AcAlN$_2$ (space group P2$_1$2$_1$2$_1$)
functional: r²SCAN
cell volume V: 250.7 Å³
number of formula units Z: 4

Zr$_3$Co$_2$Cu (space group Cmmm)
functional: optB88-vdW
cell volume V: 194.4 Å³
number of formula units Z: 2
volume per atom: 16.20 Å³

Au2CdSiTe4 (space group I-4)
functional: r²SCAN
cell volume V (16 atoms): 493.8 Å³

NaNbO$_3$ (space group Pm$\bar{3}$m)
functional: r2SCAN+D3(BJ)
cell volume V (5 atoms): 61.11 Å³
volume per atom: 12.22 Å³

MoF$_5$ (space group C2/m)
functional: HSEsol
remark: it relaxed far from the starting structure
cell volume V (48 atoms): 883.7 Å³
volume per atom: 18.41 Å³

AgZn$_5$ (space group Cmmm)
functional: HSE
cell volume V (Z = 2): 184.1 Å³
volume per atom: 15.34 Å³

Ca$_2$Sc$_2$O$_5$ (space group Cmcm)
functional: r²SCAN
cell volume V: 445.7 Å³
number of atoms in the cell: 36
volume per atom: 12.38 Å³

Mg2Ni3Sn (space group R-3m)
functional: r²SCAN
cell volume V (hexagonal axes): 270.0 Å³
number of formula units Z: 3

Ag2CdSnS4 (space group Pm)
functional: r2SCAN+rVV10
cell volume V (8 atoms): 194.8 Å³

ScInAl$_2$O$_6$ (space group Pna2$_1$)
functional: r²SCAN
cell volume V (40 atoms): 439.2 Å³

C$_{14}$H$_{11}$ClN$_2$OS (space group P$\bar{1}$)
functional: r2SCAN+rVV10
cell volume V (60 atoms): 628.2 Å³
volume per atom: 10.47 Å³

MgZnO$_2$ (space group Pm)
functional: GGA-PBEsol
cell volume V: 189.3 Å³
number of formula units Z: 4
volume per atom: 11.83 Å³

LiInSn2O6 (space group R3)
functional: GGA-PBEsol
cell volume V (hexagonal axes): 351.6 Å³
number of formula units Z: 3

Rb$_3$Sr$_2$CaCl$_9$ (space group P$\bar{3}$m1)
functional: r2SCAN+rVV10
cell volume V: 502.4 Å³
number of atoms in the cell: 15

SrAu2SiTe3Se (space group P1)
functional: PET-OMat-S (machine-learned potential)
cell volume V: 256.8 Å³
number of atoms in the cell: 8
volume per atom: 32.10 Å³

Lu2NiVO6 (space group P21/c)
functional: PBE+U
cell volume V (Z = 2): 218.6 Å³